Calculated properties

Crystal; Space group; Method; Result
SrIrAl2; R3m; r2SCAN; "electrons per atom (filled shells, Ir 5d) 8.4; band centre from the Fermi level (filled shells, Ir 5d) -2.71 eV; electrons per atom (filled shells, Al 3p) 2.4; band centre from the Fermi level (filled shells, Al 3p) -3.08 eV"
As2 Cu1 Sc1; I4/mmm; r2SCAN; "electrons per atom (filled shells, Sc 3d) 1.9; band centre from the Fermi level (filled shells, Sc 3d) -2.59 eV; electrons per atom (filled shells, Cu 3d) 9.7; band centre from the Fermi level (filled shells, Cu 3d) -3.23 eV; electrons per atom (filled shells, As 4s) 1.7; band centre from the Fermi level (filled shells, As 4s) -11.26 eV"
C10H10Cl6N2Os; Ibam; r2SCAN+rVV10; "electrons per atom (filled shells, N 2p) 2.8; band centre from the valence band top (filled shells, N 2p) -7.81 eV; electrons per atom (filled shells, H 1s) 0.6; band centre from the valence band top (filled shells, H 1s) -7.50 eV; electrons per atom (filled shells, Os 5d) 6.0; band centre from the valence band top (filled shells, Os 5d) -3.42 eV"
Ca1 In2 Se4; Cmcm; r2SCAN+rVV10; "electrons per atom (filled shells, In 5s) 1.0; band centre from the valence band top (filled shells, In 5s) -5.75 eV; electrons per atom (filled shells, In 5p) 1.6; electrons per atom (filled shells, Se 4p) 4.8; band centre from the valence band top (filled shells, Se 4p) -1.98 eV"